First-principles data

According to r2SCAN, Sc<sub>5</sub>Mg<sub>2</sub>Rh<sub>2</sub>Cu in P4/mbm, no. 127 has an interband ε2 (0.5 eV) of 77, an interband ε2 (0.75 eV) of 43, an interband ε2 (1 eV) of 35, an interband ε2 (1.25 eV) of 26, an interband ε2 (1.5 eV) of 20 and an interband ε2 (2 eV) of 15.
According to r2SCAN, Cu4Au3 in Immm has an interband ε2 (0.5 eV) of 84, an interband ε2 (0.75 eV) of 33, an interband ε2 (1 eV) of 14, an interband ε2 (1.25 eV) of 6.1, an interband ε2 (1.5 eV) of 3.3 and an interband ε2 (2 eV) of 8.2.
At the r²SCAN+rVV10 level, Ba<sub>3</sub>Bi<sub>2</sub>Sb<sub>4</sub> in C2/m, no. 12 shows an interband ε2 (3 eV) of 10 and an interband ε2 (5 eV) of 7.0.
At the r2SCAN level, CaNiSn2 in Cmcm shows an interband ε2 (0.5 eV) of 31, an interband ε2 (0.75 eV) of 27, an interband ε2 (1 eV) of 20, an interband ε2 (1.25 eV) of 19, an interband ε2 (1.5 eV) of 18 and an interband ε2 (2 eV) of 18.
According to r2SCAN, CoPdGa2 in P4/mmm has an interband ε2 (3 eV) of 11 and an interband ε2 (5 eV) of 8.8.
At the r2SCAN level, Sc3CSbN in P-3m1 shows an interband ε2 (3 eV) of 8.8 and an interband ε2 (5 eV) of 7.6.
At the r²SCAN+rVV10 level, W3MoTe2Se2S4 in P3m1 shows an interband ε2 (3 eV) of 14 and an interband ε2 (5 eV) of 14.
According to r2SCAN, La<sub>2</sub>Y<sub>3</sub>S<sub>4</sub> in C2/m, no. 12 has an interband ε2 (3 eV) of 4.2 and an interband ε2 (5 eV) of 3.6.
At the r2SCAN level, Ta<sub>3</sub>Nb<sub>4</sub>Zn in P4/mmm, no. 123 shows an interband ε2 (3 eV) of 16 and an interband ε2 (5 eV) of 15.
According to r2SCAN, La<sub>2</sub>Co<sub>3</sub>RuP<sub>4</sub> in P-4m2, no. 115 has an interband ε2 (0.5 eV) of 31, an interband ε2 (0.75 eV) of 30, an interband ε2 (1 eV) of 21, an interband ε2 (1.25 eV) of 22, an interband ε2 (1.5 eV) of 21 and an interband ε2 (2 eV) of 19.
According to r2SCAN, La2Pd5Si2 in P4/mmm has an interband ε2 (3 eV) of 9.6 and an interband ε2 (5 eV) of 9.7.
At the r2SCAN level, Yb<sub>2</sub>Pt in Pnma, no. 62 shows an interband ε2 (0.5 eV) of 67, an interband ε2 (0.75 eV) of 53, an interband ε2 (1 eV) of 28, an interband ε2 (1.25 eV) of 26, an interband ε2 (1.5 eV) of 24 and an interband ε2 (2 eV) of 22.